First-principles data

CrAl3 in I4/mmm by r²SCAN -> relative change in magnetic moment per unit volumetric strain, (dM/M)/(dV/V) 1.41, B 101 GPa
CoPt$_{7}$ in #225 by r²SCAN -> relative change in magnetic moment per unit volumetric strain, (dM/M)/(dV/V) 1.26, B 257 GPa
TiNbFe$_{4}$ in #216 by r²SCAN -> relative change in magnetic moment per unit volumetric strain, (dM/M)/(dV/V) 1.39, B 159 GPa
AlV$_{4}$S$_{8}$ in #216 by r²SCAN -> relative change in magnetic moment per unit volumetric strain, (dM/M)/(dV/V) 0.28, B 82.0 GPa
Fe$_{6}$IrPt in #123 by r²SCAN -> relative change in magnetic moment per unit volumetric strain, (dM/M)/(dV/V) 0.37, B 209 GPa
SrLa3Rh4O12 in Pm by r²SCAN -> relative change in magnetic moment per unit volumetric strain, (dM/M)/(dV/V) 1.80, B 187 GPa
CoPt$_{6}$Cu in #123 by r²SCAN -> relative change in magnetic moment per unit volumetric strain, (dM/M)/(dV/V) 0.35, B 244 GPa
doubly ordered perovskite NaYNiWO$_{6}$ by r2SCAN+U -> relative change in magnetic moment per unit volumetric strain, (dM/M)/(dV/V) 0.01, B 150 GPa
MgIrAsO$_{6}$ in #163 by r²SCAN -> relative change in magnetic moment per unit volumetric strain, (dM/M)/(dV/V) 0.23, B 132 GPa
CaFeIr in Imma by r²SCAN -> relative change in magnetic moment per unit volumetric strain, (dM/M)/(dV/V) 0.61, B 118 GPa
Fe$_{3}$B$_{2}$ in #127 by r²SCAN -> relative change in magnetic moment per unit volumetric strain, (dM/M)/(dV/V) 0.81, B 237 GPa
Zr3Mn8Zn in P3m1 by r²SCAN -> relative change in magnetic moment per unit volumetric strain, (dM/M)/(dV/V) 1.25, B 76.5 GPa
Sc$_{4}$ZrAu$_{5}$ in #47 by r²SCAN -> relative change in magnetic moment per unit volumetric strain, (dM/M)/(dV/V) 0.44, B 120 GPa
AgCu$_{2}$CoF$_{8}$ in #1 by r2SCAN+U+rVV10 -> relative change in magnetic moment per unit volumetric strain, (dM/M)/(dV/V) -0.04, B 61.6 GPa
orthorhombic Al$_6$Mn$_6$Y in No. 44 by r²SCAN -> relative change in magnetic moment per unit volumetric strain, (dM/M)/(dV/V) 1.05, B 86.8 GPa
Gd$_{2}$B$_{3}$C$_{2}$ in #65 by r²SCAN -> relative change in magnetic moment per unit volumetric strain, (dM/M)/(dV/V) 0.04, B 145 GPa
Sc$_{3}$O in #167 by r²SCAN -> relative change in magnetic moment per unit volumetric strain, (dM/M)/(dV/V) 0.10, B 92.8 GPa
TaCoIrCu in #216 by r²SCAN -> relative change in magnetic moment per unit volumetric strain, (dM/M)/(dV/V) 2.34, B 232 GPa
CeIrSi$_{3}$ in #107 by r²SCAN -> relative change in magnetic moment per unit volumetric strain, (dM/M)/(dV/V) 1.31, B 129 GPa
LaCo$_{2}$Zn in #166 by r²SCAN -> relative change in magnetic moment per unit volumetric strain, (dM/M)/(dV/V) 1.08, B 79.9 GPa
TiTa$_{3}$S$_{6}$ in #182 by r²SCAN -> relative change in magnetic moment per unit volumetric strain, (dM/M)/(dV/V) 1.20, B 100 GPa
V$_{4}$GePN$_{2}$ in #187 by r²SCAN -> relative change in magnetic moment per unit volumetric strain, (dM/M)/(dV/V) 6.16, B 161 GPa
Sc6FeAs2 in P-62m by r²SCAN -> relative change in magnetic moment per unit volumetric strain, (dM/M)/(dV/V) 1.87, B 81.0 GPa
MnIr$_{2}$Zn in #225 by r²SCAN -> relative change in magnetic moment per unit volumetric strain, (dM/M)/(dV/V) 0.77, B 231 GPa